formula & space group & functional & 450 nm reflectance [%] & 550 nm reflectance [%] & 633 nm reflectance [%] & 650 nm reflectance [%] \\
\hline
PSn & P4/mmm & DFT (r2SCAN) & 71 & 63 & 61 & 60 \\
AuPtSc2 & Fm-3m & DFT (r2SCAN) & 20 & 36 & 57 & 60 \\
Sc8P3Te3S & R-3m & DFT (r2SCAN) & 32 & 33 & 34 & 35 \\
CaIrIn4 & Pmma & DFT (r2SCAN) & 61 & 62 & 61 & 61 \\
FeMnZn2 & I4/mmm & DFT (r2SCAN) & 48 & 51 & 53 & 54 \\
AuGa4Ir3Sr2 & P-4m2 & DFT (r2SCAN) & 56 & 56 & 58 & 58 \\
La4AgAu3 & Pmm2 & DFT (r2SCAN) & 42 & 58 & 65 & 65 \\
GeIrLaSi & Cmcm & DFT (r2SCAN) & 42 & 46 & 47 & 47 \\
Al12IrY4 & Im-3m & DFT (r2SCAN) & 58 & 56 & 55 & 55 \\
C11b CuHf2 & - & DFT (r2SCAN) & 53 & 51 & 50 & 52 \\
B2CLaNi2 & I4/mmm & DFT (r2SCAN) & 51 & 52 & 49 & 48 \\
Ge8Ni5Sc9 & Immm & DFT (r2SCAN) & 39 & 46 & 50 & 50 \\
Au9SrZn2 & I4_1/amd & DFT (r2SCAN) & 51 & 79 & 84 & 84 \\
Ga3Hf & I4/mmm & DFT (r2SCAN) & 63 & 62 & 60 & 60 \\
Ca3Cu2In3 & C2/m & DFT (r2SCAN) & 52 & 59 & 61 & 62 \\
MgScY4 & P4/mmm & DFT (r2SCAN) & 54 & 49 & 51 & 50 \\
TaW2 & P-3m1 & DFT (r2SCAN) & 51 & 54 & 58 & 59 \\
Pd6Sb2Si & P-62m & DFT (r2SCAN) & 52 & 61 & 60 & 59 \\
BaCu3O12Rh4 & Im-3 & r2SCAN+U & 36 & 36 & 33 & 33 \\
CaGaMg4 & Pmma & DFT (r2SCAN) & 76 & 73 & 74 & 73 \\
Cl8In3K2 & C2/m & r2SCAN+rVV10 & 12 & 12 & 10 & 10 \\
Cu2GaSnTe4 & I-42m & r2SCAN+rVV10 & 33 & 34 & 35 & 34 \\
Al10HfRu2 & Cmcm & DFT (r2SCAN) & 54 & 54 & 55 & 55 \\
PrMgNi4 & F-43m & DFT (r2SCAN) & 47 & 55 & 65 & 66 \\